1. 2H-silicon carbide in P63mc, hexagonal, free carriers (electrons): r2SCAN + spin-orbit coupling Seebeck coefficient α for a doping density of 1e+18/cm³ at 300 K -423 uV/K, Seebeck coefficient α for a doping density of 1e+19/cm³ at 300 K -230 uV/K, Seebeck coefficient α for a doping density of 1e+20/cm³ at 300 K -78 uV/K
2. rhombohedral Be2(BO3)F in R-3c, rhombohedral, free carriers (electrons): HSE06 + spin-orbit coupling Seebeck coefficient α for a doping density of 1e+18/cm³ at 300 K -432 uV/K, Seebeck coefficient α for a doping density of 1e+19/cm³ at 300 K -239 uV/K, Seebeck coefficient α for a doping density of 1e+20/cm³ at 300 K -83 uV/K
3. cubic ScF3 (scandium trifluoride) in Pm-3m, cubic, free carriers (electrons): HSE06 + spin-orbit coupling Seebeck coefficient α for a doping density of 1e+18/cm³ at 300 K -740 uV/K, Seebeck coefficient α for a doping density of 1e+19/cm³ at 300 K -542 uV/K, Seebeck coefficient α for a doping density of 1e+20/cm³ at 300 K -344 uV/K, Seebeck coefficient α for a doping density of 1e+21/cm³ at 300 K -156 uV/K
4. monoclinic Sb4Te3Se3 in Cm, monoclinic, free carriers (electrons): r2SCAN + spin-orbit coupling (remark: The undoped crystal's own electrons and holes change the coefficient by 10 μV/K or more up to 10¹⁸ per cm³ at 300 K, up to 10¹⁹ at 600 K and up to 10¹⁹ at 900 K, and the second set's often at heavier doping and lower temperature too. Those values, of which some even have their sign reversed, hang on the gap, and on giving electrons and holes the same relaxation time. r2SCAN usually makes a gap too narrow. HSE06 gives these bands a gap of 0.06 eV) Seebeck coefficient α for a doping density of 1e+18/cm³ at 300 K -101 uV/K, Seebeck coefficient α for a doping density of 1e+19/cm³ at 300 K -98 uV/K, Seebeck coefficient α for a doping density of 1e+20/cm³ at 300 K -58 uV/K